Calculated properties

crystal	space group	theory	mobility of electrons at 900 K by AMSET [cm²/(V s)]	peak power factor with electrons at 900 K by AMSET [μW/(cm K²)]	Seebeck coefficient with 10¹⁹ electrons per cm³ at 900 K by AMSET [μV/K]	peak figure of merit with electrons at 900 K for an assumed lattice	mobility of electrons at 900 K by AMSET along the second-best axis [cm²/(V s)]	rate at which polar phonons scatter electrons in the pure crystal at 900 K [per ps]
tetragonal MgCdSe₂	P-4m2, No. 115	AMSET without the carriers' screening of phonons (r2SCAN's bands fitted to HSE06's, with spin-orbit coupling)	48	4.0	-224	0.28	49	181.3
LaInO3	P63cm	AMSET without the carriers' screening of phonons (r2SCAN's bands fitted to HSE06's, with spin-orbit coupling)	9	2.4	-311	0.18	9	441.3